Calculated properties

[DFT-r2SCAN] Sr2YIrO6 (space group P21/c): cell volume V (Z = 2) = 274.6 Å³, volume per atom = 13.73 Å³